DFT results

RhSi on ZnO(10-10)
functional: DFT (r2SCAN)
energy per unit interface area: 1.33 J m⁻²

BaSi6/Si (100) interface
functional: DFT (r2SCAN)
energy per unit interface area: 0.28 J m⁻²